Within r2SCAN+rVV10, Cs2Ce2Se5 [Cmce] is found to have an energy above hull of 45 meV/atom, a cohesive energy of 4.42 eV/atom and a density of 5.56 g/cm³.
GaAl$_3$N$_3$P [Cm] (+3% biaxial (010) strain at constant perpendicular cell length) was studied in PET-MAD-S 1.6 (machine-learned potential), where its lowest optical phonon at the zone centre (negative if imaginary) equals 148.7 cm⁻¹.
CuC$_2$N$_8$·H$_2$O [C2/c] was studied in DFT (r2SCAN), where its elastic constant (C44) equals 19.8 GPa, its elastic constant (C55) equals 38.4 GPa, its elastic constant (C66) equals 30.2 GPa, its elastic constant (C15) equals -56.0 GPa, its elastic constant (C25) equals -24.6 GPa and its elastic constant (C35) equals -22.2 GPa.
Within r2SCAN+rVV10 with HSE06 band edges, I4/mmm Pt2Si(101) on Ia-3 Gd2O3(110) (remark: this method failed a lab check: a barrier's change between two metals on one substrate; 4f levels left out) is found to have an electron barrier of 2.75 eV and a hole barrier of 2.64 eV.
Be$_2$SnSiAs$_4$ [I$\bar{4}$] was studied in DFT (r2SCAN), where its bulk over shear modulus equals 1.40, its longitudinal sound speed equals 5.58 km/s, its transverse sound speed equals 3.37 km/s, its mean sound speed equals 3.73 km/s, its Debye temperature equals 405 K and its minimum lattice thermal conductivity equals 0.91 W/(m K).
Within DFT (PBEsol), Ba$_2$Ag$_2$SeTeF$_2$ [P4mm] ((100) plane strained biaxially by -1.5%) is found to have a theoretical band gap of 1.30 eV.
Within MACE-MPA-0 (machine-learned potential), delta-Al$_3$Ni$_2$ [P$\bar{3}$m1] (-2% [11$\bar{2}$0] uniaxial strain) is found to have a lowest optical phonon at the zone centre (negative if imaginary) of 181.7 cm⁻¹.
CH$_7$N$_7$O$_4$ [P$\bar{1}$] was studied in r2SCAN+rVV10, where its bulk over shear modulus equals 3.30, its longitudinal sound speed equals 3.95 km/s, its transverse sound speed equals 1.83 km/s, its mean sound speed equals 2.06 km/s, its Debye temperature equals 297 K and its minimum lattice thermal conductivity equals 0.99 W/(m K).
Within r2SCAN+D4, Sb$_2$Se$_2$S [R$\bar{3}$m] is found to have a shear modulus of 21 GPa and a Young's modulus of 52 GPa.
the ZnCdTe (Zn content 93.75%)–GaSb heterointerface on GaSb(110) was studied in HSE06 + SOC, where its hole barrier from the first layer into the second equals -0.777 eV, its theoretical first layer's gap equals 1.912 eV and its theoretical second layer's gap equals 0.593 eV.
Within DFT (r2SCAN), SrZnO2 [P3121] (at 300 K) is found to have a lattice thermal conductivity of 1.8 W/(m K), an isotopically pure lattice thermal conductivity of 1.8 W/(m K), a lattice thermal conductivity in 100 nm grains of 1.7 W/(m K), a lattice thermal diffusivity of 0.80 mm²/s, an isochoric heat capacity of 2.31 MJ/(m³ K) and a heat capacity weighted anharmonic linewidth percent of frequency of 4.5.
Within DFT (r2SCAN), Sc$_4$PAsBi$_2$ [P2/m] is found to have a shortest distance from P to its first shell of neighbours of 2.708 Å and a longest distance from P to its first shell of neighbours of 2.714 Å.
Within DFT (r2SCAN), Ta$_8$Zn [I4/mmm] is found to have a bulk modulus of 192 GPa.
Within HSE06 + SOC, n-type carriers in Al$_2$SiTe [I$\bar{4}$2d] is found to have a highest power factor over relaxation time (with a coefficient of at least 100 microvolt per K, 900 K) of 49 ×10¹⁰ W/(m K² s).
Within DFT (r2SCAN), a C-on-S substitution in chalcopyrite CuGaS$_2$ (1 out of 16) is found to have a net spin moment of the cell of 0.049 μB and a largest spin moment on one atom of 0.024 μB.
a (11$\bar{2}$0)-oriented BaAgBi surface [P$\bar{6}$m2] (film thickness 12.2 Å) was studied in DFT (PBEsol), where its surface energy equals 0.67 J/m².